r²SCAN+rVV10 predicts that Cs2LaBiSe4 (P2/m) has a hole mass (at 3° from a) of 0.33 m_e, a hole mass (at 3° from the normal to the ab plane) of 2.0 m_e and a hole mass (along b) of 2.2 m_e.
HSE06 predicts that N on S's site next to W on Mo's site in 2H-MoS2 (P63/mmc) has a binding energy (positive if they attract) (N_S(0) + W_Mo(0) → N_S–W_Mo(0)) of 0.07 eV and a binding energy (positive if they attract) (N_S(-1) + W_Mo(0) → N_S–W_Mo(-1)) of 0.07 eV.
HSE06 gives N substituting for O (3-fold site) in H2PbAlO2F3 (P-1) (1 in 8) a lattice constant a of 5.075 Å, a lattice constant b of 6.408 Å, a lattice constant c of 6.855 Å, a mean distance from the doped site to its nearest neighbour of 1.018 Å and a change in volume per atom of 0.617 %.
r²SCAN predicts that Ga2SrAs2O7 (R32) (remark: signs depend on the cell's orientation) has a Pockels coefficient (r11) of -1.86 pm/V and a Pockels coefficient (r41) of 0.16 pm/V.